Calculated properties

Formula & Space group & Theory & Result \\
\hline
LiHfNO & P-6m2 & DFT (r2SCAN) & volume of the conventional unit cell (4 atoms) 47.07 Å³ \\
hexagonal K₃LiIr₂O₉ & P6₃/mmc, #194 & DFT (r2SCAN) & volume of the conventional unit cell (Z = 2) 403.8 Å³ \\
CoCu2 & I4/mmm & PET-OMat-S (machine-learned potential) & volume of the conventional unit cell 69.11 Å³; number of atoms in the cell 6 \\
rhombohedral Ti₃Mo₄ & R-3m, #166 & DFT (PBEsol) & volume of the conventional unit cell (hexagonal axes) 322.9 Å³; number of atoms in the cell 21 \\
trigonal Zr₆CN₅ & P-31m, #162 & DFT (r2SCAN) & volume of the conventional unit cell 146.8 Å³; number of formula units Z 1 \\
monoclinic Al₄SiGe₃P₄ & Cm, #8 & Hartree-Fock & volume of the conventional unit cell 526.8 Å³; number of formula units Z 2; volume per atom 21.95 Å³ \\
IrHgS4 & P2/m & DFT (PBEsol) & volume of the conventional unit cell 113.5 Å³; number of atoms in the cell 6 \\
wurtzite aluminium phosphide & - & PBE+D3(BJ) & volume of the conventional unit cell (4 atoms) 80.82 Å³ \\
tetragonal V₂NiSi & P4/mmm, #123 & DFT (PBEsol) & volume of the conventional unit cell 47.41 Å³; number of formula units Z 1; volume per atom 11.85 Å³ \\
orthorhombic SrCaCl₄ & Cmmm, #65 & PET-MAD-S 1.6 (machine-learned potential) & volume of the conventional unit cell 372.9 Å³; number of formula units Z 2; volume per atom 31.08 Å³ \\
orthorhombic YAgTe₂ & P2₁2₁2₁, #19 & r2SCAN+D3(BJ) & volume of the conventional unit cell 469.4 Å³; number of formula units Z 4 \\
orthorhombic NaHCl₂ & Pnnm, #58 & SevenNet-l3i5 (machine-learned potential) & volume of the conventional unit cell (8 atoms) 171.5 Å³ \\